BaPt2Cd [R-3m]
functional: PBEsol
Debye characteristic temperature from elastic data: 181.7 K

Cs2Mg3SiAs4 [C222]
functional: PET-OMat-S (machine-learned potential)
Debye characteristic temperature from elastic data: 218.4 K

Tl2Sn2S3 [C2/m]
functional: PBEsol
Debye characteristic temperature from elastic data: 175.6 K

RbAlAs [C2/m]
functional: PET-OMat-S+D3(BJ) (machine-learned potential)
Debye characteristic temperature from elastic data: 246.4 K

Al4P2AsSb [R3m]
functional: PBEsol
Debye characteristic temperature from elastic data: 398.4 K

ZrCdAl2 [P4/mmm]
functional: r2SCAN
Debye characteristic temperature from elastic data: 434.2 K

Ge5Si [P2_1]
functional: PET-OMAD-S (machine-learned potential)
Debye characteristic temperature from elastic data: 311.7 K

Rb2InBiI6 [R3]
functional: PBEsol
Debye characteristic temperature from elastic data: 89.56 K

GaAlBAs3 [C2221]
functional: PET-MAD-S 1.6 (machine-learned potential)
Debye characteristic temperature from elastic data: 435.6 K

Mg6Zr2NbPb3 [C2/m]
functional: PBEsol
Debye characteristic temperature from elastic data: 309.7 K

Sn4HgPbS2Te4 [Cm]
functional: r2SCAN
Debye characteristic temperature from elastic data: 144.1 K

LaHfRh2 [P4/mmm]
functional: PBEsol
Debye characteristic temperature from elastic data: 213.2 K